{"compound": "tetragonal AuCa3Ru2", "space_group": "P4/mmm, tetragonal", "method": "MACE-MPA-0 (machine-learned potential)", "lowest q = 0 optical phonon frequency ν_opt (minus sign if imaginary) [cm-1]": 49.24}
{"compound": "Hf2Zr2CN3", "space_group": "P4mm", "method": "DFT-PBEsol", "lowest q = 0 optical phonon frequency ν_opt (minus sign if imaginary) [cm-1]": 115.6, "basal-plane resistivity due to electron-phonon scattering at 300 K [uOhm cm]": 14.08, "phonon-limited resistivity along the c axis at 300 K [uOhm cm]": 20.75, "electron-phonon interaction constant lambda": 0.629, "electronic mean free path at T = 300 K [nm]": 6.007}
{"compound": "rhombohedral CuGe2O6Sn", "space_group": "R3, rhombohedral", "method": "rVV10", "lowest q = 0 optical phonon frequency ν_opt (minus sign if imaginary) [cm-1]": 87.88}
{"compound": "tetragonal CuGa2Ir2MnTi2", "space_group": "P-4m2, tetragonal", "method": "DFT-r2SCAN", "lowest q = 0 optical phonon frequency ν_opt (minus sign if imaginary) [cm-1]": 99.27}